ZrTiMoPd (space group P4mm) by mBEEF → cell volume V (4 atoms) 67.42 Å³, volume per atom 16.86 Å³
Ba2Sr2Ta2O9 (space group P321) by DFT-HSE06 → cell volume V 228.2 Å³, number of atoms in the cell 15, volume per atom 15.21 Å³
MnTe (space group P42/mnm, no. 136) by DFT-r2SCAN (remark: not the ground state) → cell volume V (Z = 4) 271.6 Å³
MnFePt3 (space group C2/c) by DFT-r2SCAN → cell volume V (20 atoms) 292.2 Å³
Zn2SiO4 (space group Fd-3m, no. 227) by PET-OMat-S (machine-learned potential) → cell volume V (56 atoms) 562.8 Å³
SiSTe (space group P21/c, no. 14) by HSE06+D3(BJ) → cell volume V 324.2 Å³, number of formula units Z 4
ordered W0.5Mo0.5Ge2 (space group Cmmm, no. 65) by r2SCAN+SOC → cell volume V 180.6 Å³, number of atoms in the cell 12
NbWRhCu (space group Pmm2) by DFT-r2SCAN → cell volume V (4 atoms) 58.65 Å³
Pa3TeBr7 (space group P3m1, no. 156) by r2SCAN+rVV10 → cell volume V 360.9 Å³, number of formula units Z 1
Ni4MnFe3 (space group I4/mmm, no. 139) by DFT-PBEsol → cell volume V 172.0 Å³, number of formula units Z 2
Mo3CrN4 (space group P-6m2, no. 187) by MACE-MPA-0 (machine-learned potential) → cell volume V (8 atoms) 76.92 Å³
Sc2GeTe (space group P63/mmc) by MACE-MPA-0 (machine-learned potential) → cell volume V (8 atoms) 187.2 Å³
Ti2W2GeSi (space group P4mm, no. 99) by HISS → cell volume V 93.38 Å³, number of formula units Z 1
W2FeB2 (space group P4/mbm, no. 127) by DFT (LDA) → cell volume V (10 atoms) 100.4 Å³
Na2CdSiO4 (space group Pmn21) by DFT-r2SCAN → cell volume V (16 atoms) 217.3 Å³, volume per atom 13.58 Å³
Pt2Ni5 (space group I4/mmm) by SevenNet-l3i5 (machine-learned potential) → cell volume V 179.1 Å³, number of formula units Z 2